Q: What does optPBE-vdW give for CoLiSnTi (No. 216)?
A: The mh* (harmonic average over directions) is 1.390 m₀, the VRH shear modulus G is 66.09 GPa, the Hill-averaged Young's modulus is 167.1 GPa, the elastic constant C11 is 191.4 GPa and the elastic constant C12 is 81.63 GPa.

Q: What does GGA-PBEsol give for ordered Sn0.25Ge0.75O2 (No. 12) (+2% uniaxial strain along [100], other dimensions held)?
A: The mh* (harmonic average over directions) is 1.413 m₀, the strain energy Es is 2.845 meV atom⁻¹ and the uniaxial stress (tension positive) is 5.053 GPa.

Task: estimate the vdW-DF3-opt1 result for AlAsGaInP2 (No. 8).
Answer: mh* (harmonic average over directions) 0.160 m₀

Q: What does DFT-LDA give for K2TeO2F4 (I4/m) (remark: doubtful)?
A: The mh* (harmonic average over directions) is 7.347 m₀.

Q: What does GGA-PBEsol give for As2CdNa4 (No. 166) (+2.4% biaxial strain in the (0001) plane)?
A: The mh* (harmonic average over directions) is 0.611 m₀, the strain energy Es is 4.715 meV atom⁻¹ and the mean in-plane stress σ∥ (positive = tensile) is 1.073 GPa.

Q: What does r²SCAN give for Li2PbGeTe3Se (Cm)?
A: The mh* (harmonic average over directions) is 0.543 m₀ and the maximum phonon frequency at Γ (simulation cell) is 310.8 cm⁻¹.

Q: What does mBEEF give for CsLi2RbSe2 (No. 99)?
A: The mh* (harmonic average over directions) is 1.085 m₀.

Q: What does r2SCAN+D4 give for K2InCl5 (C2)?
A: The mh* (harmonic average over directions) is 4.141 m₀.

Q: What does DFT-LDA give for ordered Sc0.5In0.5N (No. 160)?
A: The mh* (harmonic average over directions) is 0.925 m₀.

Q: What does WC give for GeHfS8Zr2 (No. 21) (remark: doubtful: the gap is so narrow that the bands may be inverted)?
A: The mh* (harmonic average over directions) is 0.563 m₀.

Q: What does GGA-PBEsol give for Al2Ga2SiO8 (C2/m)?
A: The mh* (harmonic average over directions) is 3.329 m₀, the VRH shear modulus G is 99.74 GPa, the Hill-averaged Young's modulus is 252.8 GPa, the maximum phonon frequency at Γ (simulation cell) is 861.2 cm⁻¹, the ΔH_mix relative to Al4SiO8 (C2/m) and Ga4SiO8 (C2/m) is -14.60 meV atom⁻¹ and the Voigt-Reuss-Hill Poisson ratio ν_VRH is 0.267.

Task: estimate the GGA-PBEsol result for AgBr7Cs2 (No. 139) (on the lattice of Rb2AgBr7) (remark: doubtful).
Answer: mh* (harmonic average over directions) 0.239 m₀

Q: What does HSE give for BrF3PdTl2 (No. 38) (+6.75% shear strain between [001] and [100]) (remark: doubtful)?
A: The mh* (harmonic average over directions) is 1.365 m₀.

Task: estimate the r²SCAN result for ScIn2AlN4 (P4/mmm).
Answer: mh* (harmonic average over directions) 0.455 m₀

Task: estimate the vdW-DF-cx result for C6H12 (P21/c) (at 2 GPa) (remark: doubtful).
Answer: mh* (harmonic average over directions) 2.173 m₀

Q: What does r²SCAN give for LiCuAl2Se4 (I-42m) (remark: doubtful)?
A: The mh* (harmonic average over directions) is 0.780 m₀.